Computed values

ZnCuAgGeTe4 [I-4, tetragonal] by HSE06+D3 → total magnetic moment 0.00 μB per formula unit
CuMg2InS4 [I-42m] by DFT (r2SCAN) → total magnetic moment 0.00 μB per formula unit
NiCoLa2 [R3m, rhombohedral] by r2SCAN+rVV10 → net magnetic moment 0.00 μB/formula unit
stannite CdAg2GeSe4 by DFT (r2SCAN) → net magnetisation 0.00 μB per formula unit
Hf4EuSr3O12 [Pm, monoclinic] by DFT (r2SCAN) → net magnetic moment 7.0 μB/formula unit
iron orthotantalate [F222, orthorhombic] by DFT-PBEsol → total magnetic moment per formula unit 0.00 μB
OsSc6Sb2 [P-62m, hexagonal] by DFT (r2SCAN) → magnetic moment 0.00 μB/formula unit
copper(II) metasilicate [Pmma, orthorhombic] by TM (remark: not the ground state) → magnetic moment 1.0 μB/formula unit
RhFeYGe2 [P4/nmm, tetragonal] by DFT (r2SCAN) → net magnetic moment 2.76 μB/formula unit
Rh8Fe2As3P2 [R-3m, rhombohedral] by DFT-PBE (remark: another spin order may be lower) → magnetic moment 2.76 μB per formula unit
RuFeBaO6 [P312, trigonal] by r2SCAN+U → total spin moment 0.00 μB per formula unit
BaZrAs2O8 [C2/m, monoclinic] by DFT (r2SCAN) → magnetic moment 0.00 μB per formula unit